amorphous Nb68Ti32 oxide; r2SCAN+rVV10 (remark: a learned potential made the glass; this method failed its lab check; its conductivities tend to be low); Allen-Feldman thermal conductivity at 300 K: 0.867 W/m·K; coefficient of thermal diffusivity at 300 K: 0.391 mm²/s
melt-quenched amorphous Sb–Te–S (40 at.% Sb, 24 at.% Te and 36 at.% S); r2SCAN+rVV10 (remark: a learned potential made the glass; this method failed its lab check; its conductivities tend to be low); Allen-Feldman thermal conductivity at 300 K: 0.178 W/m·K; coefficient of thermal diffusivity at 300 K: 0.140 mm²/s
melt-quenched amorphous PbBaBiOx (Pb:Ba:Bi = 50:35:15); r2SCAN+rVV10 (remark: a learned potential made the glass; this method failed its lab check; its conductivities tend to be low); Allen-Feldman thermal conductivity at 300 K: 0.326 W/m·K; coefficient of thermal diffusivity at 300 K: 0.200 mm²/s
melt-quenched amorphous Si-Al-O-N (cation ratio Si:Al = 73:27, N/(N+O) = 0.43); r2SCAN+rVV10 (remark: a learned potential made the glass; this method failed its lab check; its conductivities tend to be low); Allen-Feldman thermal conductivity at 300 K: 1.22 W/m·K; coefficient of thermal diffusivity at 300 K: 0.585 mm²/s
melt-quenched amorphous B3H (ρ = 1.286 g/cm³); r2SCAN+rVV10 (remark: a learned potential made the glass; this method failed its lab check; its conductivities tend to be low); Allen-Feldman thermal conductivity at 300 K: 0.488 W/m·K; coefficient of thermal diffusivity at 300 K: 0.290 mm²/s
melt-quenched amorphous SiC (atomic ratio Si:C = 46:54, ρ = 2.310 g/cm³); r2SCAN+rVV10 (remark: a learned potential made the glass; this method failed its lab check; its conductivities tend to be low); Allen-Feldman thermal conductivity at 300 K: 1.05 W/m·K; coefficient of thermal diffusivity at 300 K: 0.577 mm²/s
amorphous Si75Al25 oxynitride with 51% N; r2SCAN+rVV10 (remark: a learned potential made the glass; this method failed its lab check; its conductivities tend to be low); Allen-Feldman thermal conductivity at 300 K: 1.22 W/m·K; coefficient of thermal diffusivity at 300 K: 0.593 mm²/s
melt-quenched amorphous Zn-In-Ga-O (cation ratio Zn:In:Ga = 63:24:13); r2SCAN+rVV10 (remark: a learned potential made the glass; this method failed its lab check; its conductivities tend to be low); Allen-Feldman thermal conductivity at 300 K: 0.763 W/m·K; coefficient of thermal diffusivity at 300 K: 0.289 mm²/s
melt-quenched amorphous ZrAlHfOx (Zr:Al:Hf = 48:32:20); r2SCAN+rVV10 (remark: a learned potential made the glass; this method failed its lab check; its conductivities tend to be low); Allen-Feldman thermal conductivity at 300 K: 0.989 W/m·K; coefficient of thermal diffusivity at 300 K: 0.390 mm²/s
melt-quenched amorphous Si–C–O–H (56 at.% Si, 31 at.% C, 6 at.% O and 7 at.% H, ρ = 2.171 g/cm³); r2SCAN+rVV10 (remark: a learned potential made the glass; this method failed its lab check; its conductivities tend to be low); Allen-Feldman thermal conductivity at 300 K: 0.665 W/m·K; coefficient of thermal diffusivity at 300 K: 0.397 mm²/s
melt-quenched amorphous Ge–As–Te (30 at.% Ge, 39 at.% As and 31 at.% Te); r2SCAN+rVV10 (remark: a learned potential made the glass; this method failed its lab check; its conductivities tend to be low); Allen-Feldman thermal conductivity at 300 K: 0.156 W/m·K; coefficient of thermal diffusivity at 300 K: 0.114 mm²/s
melt-quenched amorphous aluminum boron oxide (Al0.71B0.29O1.5); r2SCAN+rVV10 (remark: a learned potential made the glass; this method failed its lab check; its conductivities tend to be low); Allen-Feldman thermal conductivity at 300 K: 1.23 W/m·K; coefficient of thermal diffusivity at 300 K: 0.523 mm²/s
melt-quenched amorphous Al-Sc-Si-O-N (cation ratio Al:Sc:Si = 63:23:14, N/(N+O) = 0.5); r2SCAN+rVV10 (remark: a learned potential made the glass; this method failed its lab check; its conductivities tend to be low); Allen-Feldman thermal conductivity at 300 K: 1.33 W/m·K; coefficient of thermal diffusivity at 300 K: 0.569 mm²/s
amorphous Hf33La26Al24Y17 oxide; r2SCAN+rVV10 (remark: a learned potential made the glass; this method failed its lab check; its conductivities tend to be low); Allen-Feldman thermal conductivity at 300 K: 0.790 W/m·K; coefficient of thermal diffusivity at 300 K: 0.339 mm²/s
amorphous In52Zn36Sn12 oxide; r2SCAN+rVV10 (remark: a learned potential made the glass; this method failed its lab check; its conductivities tend to be low); Allen-Feldman thermal conductivity at 300 K: 0.796 W/m·K; coefficient of thermal diffusivity at 300 K: 0.308 mm²/s
melt-quenched amorphous Ag–Ge–Si–S (20 at.% Ag, 12 at.% Ge, 11 at.% Si and 57 at.% S); r2SCAN+rVV10 (remark: a learned potential made the glass; this method failed its lab check; its conductivities tend to be low); Allen-Feldman thermal conductivity at 300 K: 0.225 W/m·K; coefficient of thermal diffusivity at 300 K: 0.136 mm²/s
melt-quenched amorphous Ge–Sb–Te (20 at.% Ge, 13 at.% Sb and 67 at.% Te); r2SCAN+rVV10 (remark: a learned potential made the glass; this method failed its lab check; its conductivities tend to be low); Allen-Feldman thermal conductivity at 300 K: 0.156 W/m·K; coefficient of thermal diffusivity at 300 K: 0.131 mm²/s
amorphous Ti62Ba19Si12Bi7 oxide; r2SCAN+rVV10 (remark: a learned potential made the glass; this method failed its lab check; its conductivities tend to be low); Allen-Feldman thermal conductivity at 300 K: 0.776 W/m·K; coefficient of thermal diffusivity at 300 K: 0.347 mm²/s
melt-quenched amorphous Ga–As–Se (24 at.% Ga, 34 at.% As and 42 at.% Se); r2SCAN+rVV10 (remark: a learned potential made the glass; this method failed its lab check; its conductivities tend to be low); Allen-Feldman thermal conductivity at 300 K: 0.196 W/m·K; coefficient of thermal diffusivity at 300 K: 0.132 mm²/s
amorphous Ge33Sb20Se47; r2SCAN+rVV10 (remark: a learned potential made the glass; this method failed its lab check; its conductivities tend to be low); Allen-Feldman thermal conductivity at 300 K: 0.178 W/m·K; coefficient of thermal diffusivity at 300 K: 0.126 mm²/s
melt-quenched amorphous aluminum yttrium oxide (Al0.8Y0.2O1.5); r2SCAN+rVV10 (remark: a learned potential made the glass; this method failed its lab check; its conductivities tend to be low); Allen-Feldman thermal conductivity at 300 K: 1.21 W/m·K; coefficient of thermal diffusivity at 300 K: 0.508 mm²/s
melt-quenched amorphous HfSiAlOx (Hf:Si:Al = 67:27:6); r2SCAN+rVV10 (remark: a learned potential made the glass; this method failed its lab check; its conductivities tend to be low); Allen-Feldman thermal conductivity at 300 K: 0.711 W/m·K; coefficient of thermal diffusivity at 300 K: 0.304 mm²/s
melt-quenched amorphous Si-Al-O-N (cation ratio Si:Al = 78:22, N/(N+O) = 0.68); r2SCAN+rVV10 (remark: a learned potential made the glass; this method failed its lab check; its conductivities tend to be low); Allen-Feldman thermal conductivity at 300 K: 1.29 W/m·K; coefficient of thermal diffusivity at 300 K: 0.617 mm²/s
melt-quenched amorphous TaZrGeOx (Ta:Zr:Ge = 40:40:20); r2SCAN+rVV10 (remark: a learned potential made the glass; this method failed its lab check; its conductivities tend to be low); Allen-Feldman thermal conductivity at 300 K: 0.786 W/m·K; coefficient of thermal diffusivity at 300 K: 0.338 mm²/s